crystal  symmetry  case  theory  result
TiFeIrSi  F-43m  double counting: fixed, bands: r2scan, kelvin: 600  r2SCAN+DMFT at 600 K with a fixed double counting  DMFT magnetic-ion character of the band-edge states (lesser of the two edge values, 0 if there is no gap or a broad band defines it) 0.00 %
La2CoSn4  Amm2  double counting: fixed, kelvin: 600  PBEsol+DMFT at 600 K with a fixed double counting  DMFT magnetic-ion character of the band-edge states (lesser of the two edge values, 0 if there is no gap or a broad band defines it) 0.00 %
Nb7Fe8Sb8  F-43m  double counting: fixed, bands: pbesol, kelvin: 600  PBEsol+DMFT at 600 K with a fixed double counting  DMFT magnetic-ion character of the band-edge states (lesser of the two edge values, 0 if there is no gap or a broad band defines it) 0.00 %
Zr2Nb2Mn6ZnGa  P-3m1  double counting: fixed, bands: r2scan, kelvin: 600  r2SCAN+DMFT at 600 K with a fixed double counting  DMFT magnetic-ion character of the band-edge states (lesser of the two edge values, 0 if there is no gap or a broad band defines it) 0.00 %
MoFeC  Fdd2  double counting: fixed, bands: r2scan, kelvin: 600  r2SCAN+DMFT at 600 K with a fixed double counting  DMFT magnetic-ion character of the band-edge states (lesser of the two edge values, 0 if there is no gap or a broad band defines it) 0.00 %
TiMo2Mn2Ru4Zn2Sb  I4/mmm  double counting: fixed, bands: pbesol, kelvin: 600  PBEsol+DMFT at 600 K with no U on the anions and a fixed double counting  DMFT magnetic-ion character of the band-edge states (lesser of the two edge values, 0 if there is no gap or a broad band defines it) 0.00 %
TaMoCo4ZnGa  P4/mmm  double counting: fixed, bands: pbesol, kelvin: 600  PBEsol+DMFT at 600 K with a fixed double counting  DMFT magnetic-ion character of the band-edge states (lesser of the two edge values, 0 if there is no gap or a broad band defines it) 0.00 %
Mn2FeSe3  P4/nmm  double counting: fixed, bands: pbesol, kelvin: 600  PBEsol+DMFT at 600 K with a fixed double counting  DMFT magnetic-ion character of the band-edge states (lesser of the two edge values, 0 if there is no gap or a broad band defines it) 0.00 %; average long-lived magnetic moment of the Mn atoms from DMFT 4.44 μ_B
Cu8GeSi3O16  C222  u: 10.3, double counting: following, bands: r2scan, kelvin: 600  r2SCAN+DMFT at 600 K with U = 10.3 eV  DMFT magnetic-ion character of the band-edge states (lesser of the two edge values, 0 if there is no gap or a broad band defines it) 42 %